Compound  Symmetry  Case  Method  Result
1T-TaSe2  P-3m1  -1.6% uniaxial strain along [11-20]  r²SCAN+D3(BJ)  density of states within about 0.2 eV of the Fermi level 0.490 states/eV per atom; mean Fermi velocity 5.489 10⁵ m/s; energy relative to the unstrained cell 2.482 meV/atom; uniaxial stress, positive in tension -2.325 GPa
Cu2Mg3(AsO4)3  C2/c  -  r²SCAN+rVV10  bulk modulus 122 GPa
Cu2Hg0.25Co0.75SnS4  I-42m  substitutionally disordered alloy  r2SCAN  mean sizes of spin moments in atomic spheres (Co) 2.25 μB
YbNa3Cl6  R3  -  r²SCAN+rVV10  calculated band gap 0.7 eV